crystal & symmetry & functional & reflectance (450 nm) [%] & reflectance (550 nm) [%] & reflectance (633 nm) [%] & reflectance (650 nm) [%] \\
\hline
TaRuS$_{4}$ & Amm2, #38 & r2SCAN+rVV10 & 33 & 40 & 38 & 36 \\
ZrZnGa & P$\bar{6}$m2, #187 & r2SCAN & 43 & 48 & 50 & 50 \\
Y2Pd4CuGa3 & P-4m2 & r2SCAN & 43 & 59 & 69 & 69 \\
NbAuAl & P$\bar{6}$m2, #187 & r2SCAN & 49 & 53 & 53 & 53 \\
Ni$_{6}$AlGe & P4/mmm, #123 & r2SCAN & 62 & 68 & 69 & 69 \\
TiMoB$_{2}$ & Amm2, #38 & r2SCAN & 44 & 51 & 57 & 58 \\
SrPd$_{2}$Au$_{4}$ & I4/mmm, #139 & r2SCAN & 50 & 53 & 59 & 59 \\
ZrNbN$_{2}$ & Pbcm, #57 & r2SCAN & 41 & 38 & 34 & 33 \\